Calculations on CaY2Au (space group Cmcm) with r2SCAN meta-GGA yield a net spin moment with SOC of 1.06 μB per formula unit.
With r2SCAN+U and PBEsol+U, we obtain for CaFeTeO6 (space group P312) an elastic constant C11 of 229 GPa, an elastic constant C12 of 111 GPa, an elastic constant C13 of 56.0 GPa, an elastic constant C33 of 119 GPa, an elastic constant C44 of 39.5 GPa and an elastic constant C15 of -19.1 GPa.
With r2SCAN+U, we obtain for bismuth nickel scandium oxide (Bi2NiScO6) (space group No. 7) an average electron effective mass of 6.40 m_0.
Calculations on lanthanum thorium sulfide (La2ThS5) (space group No. 62) with r2SCAN meta-GGA yield a bulk-to-shear modulus ratio of 1.86, a longitudinal elastic wave velocity (vl) of 4.64 km/s, a transverse speed of sound of 2.60 km/s, an average acoustic velocity of 2.89 km/s, a characteristic Debye temperature Θ of 297 K and a minimum lattice contribution to the thermal conductivity of 0.65 W/m·K.